With isotropic Eliashberg theory in PBEsol, we obtain for CdNNi₃ [Pm3̄m] an isotropic Eliashberg T_c of 6.8 K.
With isotropic Eliashberg theory in PBEsol, we obtain for CaRu₄Si₄Y [P4/mmm] an isotropic Eliashberg T_c of 0.0 K.
With isotropic Eliashberg theory in PBEsol, we obtain for BaRa₃ [Pm3̄m] an isotropic Eliashberg T_c of 0.0 K.
With isotropic Eliashberg theory in PBEsol, we obtain for H₅Na₂Pd [P4/mmm] an isotropic Eliashberg T_c of 0.0 K.
With isotropic Eliashberg theory in PBEsol, we obtain for Li₃Zn [Fm3̄m] an isotropic Eliashberg T_c of 3.4 K.
With isotropic Eliashberg theory in PBEsol, we obtain for BeScSi [P6₃/mmc] an isotropic Eliashberg T_c of 0.2 K.
With isotropic Eliashberg theory in PBEsol, we obtain for Cd₂La₅Sr [P4/mmm] an isotropic Eliashberg T_c of 7.5 K.
With isotropic Eliashberg theory in PBEsol, we obtain for AsCuLi [F4̄3m] an isotropic Eliashberg T_c of 0.3 K.
Calculations on GaPd₂Si [Fm3̄m] with isotropic Eliashberg theory in PBEsol yield an isotropic Eliashberg T_c of 4.0 K.
Calculations on CoGeNb₄ [P4/mcc] with isotropic Eliashberg theory in r²SCAN yield an isotropic Eliashberg T_c of 3.9 K.
With isotropic Eliashberg theory in PBEsol, we obtain for AcRu2As2 [I4/mmm] an isotropic Eliashberg T_c of 3.2 K.